{"formula": "PbSi₃CGe₃", "sg": "Amm2", "case": "+2.25% biaxial strain in the (010) plane, other dimensions held", "xc": "DFT-HSE06", "computed E_g [eV]": 0.00}
{"formula": "CuPtPS₂", "sg": "Cmc2₁", "xc": "DFT-r2SCAN", "wavenumber of the highest-lying longitudinal polar phonon [cm^-1]": 490}
{"formula": "Ba₂LaSbO₆", "sg": "R3̄", "case": "at 300 K", "xc": "DFT-r2SCAN", "lattice thermal conductivity [W/m-K]": 1.2, "lattice thermal conductivity without isotope scattering [W/m-K]": 1.2, "lattice thermal conductivity of a polycrystal with 100 nm grains [W/m-K]": 1.1, "lattice thermal diffusivity α_L [mm²/s]": 0.54, "constant-volume volumetric heat capacity ρc_v [MJ/(m³ K)]": 2.14, "C_v-weighted anharmonic phonon linewidth as % of frequency": 5.0}
{"formula": "ScZr2Te4", "sg": "C2/m", "xc": "r2SCAN+rVV10", "V_zz at the Sc nucleus [×10²¹ V/m²]": -3.10, "(V_xx − V_yy)/V_zz at the Sc site": 0.57, "Sc quadrupolar coupling constant C_Q (absolute value) [MHz]": 16.5, "highest nuclear quadrupole resonance frequency of scandium [MHz]": 3.41, "V_zz at the Zr nucleus [×10²¹ V/m²]": -4.35, "(V_xx − V_yy)/V_zz at the Zr site": 0.23}
{"formula": "Na2SrO2", "sg": "P-3m1", "xc": "DFT-HSE06", "computed E_g [eV]": 4.27}
{"formula": "Ca6IrTe2", "sg": "P-62m", "xc": "r2SCAN+rVV10", "5d orbital population per Ir atom (occupied states)": 8.7, "Ir 5d-band center vs. E_F (occupied states) [eV]": -1.93, "5s orbital population per Te atom (occupied states)": 1.9, "Te 5s-band center vs. E_F (occupied states) [eV]": -12.51, "5p orbital population per Te atom (occupied states)": 5.3, "Te 5p-band center vs. E_F (occupied states) [eV]": -4.20}
{"formula": "CuAu₃(100)/δ-NbN(100) junction", "xc": "r2SCAN+rVV10", "ideal work of separation [J m-2]": 1.97, "shortest interatomic distance across the interface [Å]": 2.04, "work function of CuAu₃ minus that of NbN [eV]": 1.70}
{"formula": "chromium titanium vanadium selenide CrTiVSe₄", "sg": "Cm", "xc": "DFT-r2SCAN", "C46 [GPa]": 5.7}
{"formula": "strontium palladium oxide Sr₂PdO₃", "sg": "Immm", "case": "(110) slab, a half-occupied layer of O termination above Sr₂PdO₂, from the bulk band edges", "xc": "DFT-HSE06", "VBM depth below vacuum [eV]": 5.04}
{"formula": "Y2Au6In", "sg": "P-3m1", "xc": "DFT-r2SCAN", "plasma frequency [eV]": 4.66, "rms band velocity at the Fermi level [×10⁵ m/s]": 6.85, "ρ·λ [×10⁻¹⁶ Ω m²]": 16.8, "ħω_p,min [eV]": 4.12, "Drude plasma energy (maximum over directions) [eV]": 4.91, "product of resistivity and electron mean free path along the most favourable axis [×10⁻¹⁶ Ω m²]": 15.9}
{"formula": "Sc₃Rh₂ intermetallic", "sg": "P3̄m1", "xc": "DFT-PBEsol", "volume per atom [Å³ per atom]": 19.0}
{"formula": "Y₈AsTe₄S₃", "sg": "R3̄m", "xc": "r2SCAN+rVV10", "S quadrupolar coupling constant C_Q (absolute value) [MHz]": 0.974, "highest nuclear quadrupole resonance frequency of sulfur [MHz]": 0.497}
{"formula": "molybdenum diphosphide", "sg": "Fd3̄m", "xc": "DFT-HSE06", "volume per atom [Å³ per atom]": 45.7}
{"formula": "thallium indium bismuth hydride TlInBiH", "sg": "P3m1", "xc": "rev-vdW-DF2", "G_H [GPa]": 15.95, "Hill Young's modulus E_H [GPa]": 39.45, "elastic constant C11 [GPa]": 63.44, "elastic constant C12 [GPa]": 22.35, "elastic constant C13 [GPa]": 16.27}
{"formula": "V8MoRu2", "sg": "C2/m", "xc": "DFT-r2SCAN", "volume-normalized absorption cross section of a small nanosphere in water (400–700 nm) [μm²/μm³]": 8.6, "volume-normalized absorption cross section of a small nanosphere in water (700–1350 nm) [μm²/μm³]": 3.6}
{"formula": "Na₂HgSnSSe₃", "sg": "Cm", "xc": "DFT-r2SCAN", "remark": "doubtful", "directionally averaged hole effective mass (harmonic mean) [m0]": 1.068}
{"formula": "MoNi₃/In₂AsP(110) interface", "xc": "DFT-r2SCAN", "interfacial energy [J m-2]": 0.49}
{"formula": "BaCuSiTe₃(102̄) surface", "sg": "Pc", "xc": "DFT-r2SCAN", "surface energy [J m-2]": 0.33}
{"formula": "Fe₃Ga₄ intermetallic", "sg": "C2/m", "xc": "DFT-r2SCAN", "C46 [GPa]": -1.8}
{"formula": "strontium ruthenium platinum germanide Sr₂RuPt₃Ge₄", "sg": "P4̄m2", "xc": "DFT-r2SCAN", "average Bader volume of Sr [Å^3]": 17.4, "average Bader volume of Ru [Å^3]": 19.9, "average Bader volume of Pt [Å^3]": 24.2, "average Bader volume of Ge [Å^3]": 16.4}
{"formula": "Al₂GeSe", "sg": "I4̄2d", "xc": "DFT-r2SCAN", "average QTAIM charge of Al [e]": 1.95, "average QTAIM charge of Ge [e]": -2.29, "average QTAIM charge of Se [e]": -1.60}
{"formula": "C₈H₈Cd₂N₁₆", "sg": "P2₁/c", "xc": "r2SCAN + spin-orbit coupling", "band gap E_g including spin-orbit coupling (r2SCAN) [eV]": 1.87}
{"formula": "tantalum ruthenium sulfide TaRuS₄", "sg": "Amm2", "xc": "r2SCAN+rVV10", "Re ε_r at 633 nm wavelength": 17, "imaginary part of the dielectric constant at a wavelength of 633 nm": 6.0}
{"formula": "CaMgSi", "sg": "Pnma", "case": "Ca on Mg's site, in the growth that favours it most", "xc": "r2SCAN with HSE06 band edges", "energy of defect formation with the Fermi level at the gap centre [eV]": 0.36}